Q: What does r²SCAN give for the complex formed by a substitutional magnesium impurity at the aluminum site and a substitutional magnesium impurity at the aluminum site in theta-Al₂O₃?
A: The pairing energy (positive = bound) for Mg_{Al}× + Mg_{Al}× → (Mg_{Al}–Mg_{Al})× is -0.20 eV, the pairing energy (positive = bound) for Mg_{Al}′ + Mg_{Al}× → (Mg_{Al}–Mg_{Al})′ is -0.16 eV and the pairing energy (positive = bound) for Mg_{Al}′ + Mg_{Al}′ → (Mg_{Al}–Mg_{Al})′′ is -0.58 eV.

Task: estimate the HSE06 result for the complex formed by a substitutional magnesium impurity at the zirconium site and an oxygen monovacancy in monoclinic ZrO₂ (No. 14) (remark: the host may rearrange around Mg_Zr–v_O(+2); the host may rearrange around Mg_Zr(+2)).
Answer: pairing energy (positive = bound) for Fermi level at the host's own trapped hole's level 0.41 eV

Task: estimate the r²SCAN result for the complex formed by a substitutional magnesium impurity at the hafnium site and a substitutional tantalum impurity at the hafnium site in monoclinic HfO₂ (No. 14).
Answer: pairing energy (positive = bound) for Mg_{Hf}′′ + Ta_{Hf}• → (Mg_{Hf}–Ta_{Hf})′ 0.59 eV, pairing energy (positive = bound) for Mg_{Hf}′′ + Ta_{Hf}× → (Mg_{Hf}–Ta_{Hf})′′ 0.13 eV and pairing energy (positive = bound) for Mg_{Hf}′′ + Ta_{Hf}′ → (Mg_{Hf}–Ta_{Hf})′′′ -0.29 eV

Q: What does HSE06 give for the complex formed by a substitutional titanium impurity at the hafnium site and a substitutional yttrium impurity at the hafnium site in ZrHfO₄ (No. 7) (ordered arrangement of the alloy atoms) (remark: the host may rearrange around Ti_Hf–Y_Hf(+1))?
A: The pairing energy (positive = bound) for Ti_{Hf}• + Y_{Hf}× → (Ti_{Hf}–Y_{Hf})• is 0.33 eV.

Q: What does r²SCAN give for the complex formed by a substitutional gallium impurity at the germanium site and a substitutional antimony impurity at the germanium site in rutile GeO₂ (No. 136)?
A: The pairing energy (positive = bound) for Ga_{Ge}′ + Sb_{Ge}• → (Ga_{Ge}–Sb_{Ge})× is 0.43 eV.

Task: estimate the HSE06 result for the complex formed by a substitutional lithium impurity at the zinc site and a zinc monovacancy in monoclinic ZnGaInO₄ (No. 10) (ordered arrangement of the alloy atoms) (remark: the host may rearrange around Li_Zn–v_Zn(0); the host may rearrange around v_Zn(+1); a lower state of v_Zn(+1) may be missing).
Answer: pairing energy (positive = bound) for Li_{Zn}′ + V_{Zn}• → (Li_{Zn}–V_{Zn})× 0.71 eV

Task: estimate the PBE0 result for the complex formed by a substitutional boron impurity at the aluminum site and a substitutional sulfur impurity at the nitrogen site in AlN.
Answer: pairing energy (positive = bound) for B_{Al}× + S_{N}• → (B_{Al}–S_{N})• 1.10 eV

Task: estimate the HSE06 result for the complex formed by a substitutional arsenic impurity at the silicon site and a silicon-on-carbon antisite in 4H-SiC (No. 186) (remark: As_Si–Si_C can rearrange into a lower defect).
Answer: pairing energy (positive = bound) for n-type limit, EF = Ec 0.69 eV

Task: estimate the HSE06 result for the complex formed by a substitutional carbon impurity at the silicon site and a substitutional gallium impurity at the silicon site in alpha-quartz SiO₂ (No. 154) (remark: the host may rearrange around C_Si–Ga_Si(+1)).
Answer: pairing energy (positive = bound) for C_{Si}• + Ga_{Si}× → (C_{Si}–Ga_{Si})• 0.89 eV

Task: estimate the HSE06 result for the complex formed by sulfur at a substitutional site and an interstitial fluorine atom in Ge.
Answer: pairing energy (positive = bound) for S_{Ge}•• + Fᵢ′ → (S_{Ge}–Fᵢ)• 1.18 eV and pairing energy (positive = bound) for S_{Ge}× + Fᵢ′ → (S_{Ge}–Fᵢ)′ 0.45 eV

Q: What does r²SCAN give for Ca on Ga's site next to a vacancy of Ga in β-Ga2O3 (C2/m) (remark: Ca_Ga–v_Ga can rearrange into a lower defect; v_Ga can rearrange into a lower defect)?
A: The pairing energy (positive = bound) for Ca_{Ga}′ + V_{Ga}× → (Ca_{Ga}–V_{Ga})′ is 1.19 eV.

Task: estimate the HSE06 result for Ga on Si's site next to S on Si's site in diamond cubic Si (Fd-3m).
Answer: pairing energy (positive = bound) for Ga_{Si}′ + S_{Si}•• → (Ga_{Si}–S_{Si})• 1.52 eV and pairing energy (positive = bound) for Ga_{Si}′ + S_{Si}• → (Ga_{Si}–S_{Si})× 1.10 eV